DFT results

* Zr2Zn3Al (Fmmm): r2SCAN meta-GGA energy above the convex hull 14 meV atom⁻¹, energy of cohesion 3.66 eV atom⁻¹, Fermi-level density of states 0.44 per eV per atom, γ_band 6.18 mJ/(mol K²), crystal density 6.51 g cm⁻³
* plutonium pentafluoride (PuF5) (I4/m, #87): r2SCAN+rVV10 heat capacity at constant volume (50 K) 40.8 J/(mol K), heat capacity at constant volume (100 K) 78.0 J/(mol K), heat capacity at constant volume (200 K) 111.6 J/(mol K), heat capacity at constant volume (298 K) 127.8 J/(mol K), heat capacity at constant volume (600 K) 142.8 J/(mol K), heat capacity at constant volume (1000 K) 147.0 J/(mol K)
* Cr5Te6Se2 (C2/m, #12): r2SCAN meta-GGA energy above the convex hull 10 meV atom⁻¹, energy of cohesion 3.31 eV atom⁻¹, Fermi-level density of states 0.30 per eV per atom, γ_band 9.2 mJ/(mol K²), crystal density 6.07 g cm⁻³, DFT+SOC formation energy -0.529 eV atom⁻¹
* HfO2 (P42/nmc), at 7.5 GPa: PET-OMAD-S (machine-learned potential) minimum optical phonon frequency ω_min at the Γ point (imaginary modes negative) 113.0 cm⁻¹, linear CTE α_avg (300 K) 9.677 ppm/°C, linear thermal expansion coefficient perpendicular to the c axis at room temperature 8.298 ppm/°C, linear expansion coefficient α∥c at room temperature 12.43 ppm/°C, Grüneisen constant γ at room temperature 2.285, isobaric heat capacity at room temperature 57.27 J/(mol K) [observed: HfO2 (monoclinic, P21/c) at ambient pressure: linear thermal expansion coefficient 5.8 10⁻⁶/K (ceramic, mean up to the upper temperature); HfO2 (phase not stated) at ambient pressure: linear thermal expansion coefficient 6.5 10⁻⁶/K (technical insulator ceramic), linear thermal expansion coefficient 6.5 10⁻⁶/K, heat capacity 60.25 J/(mol K) (298.15 K)]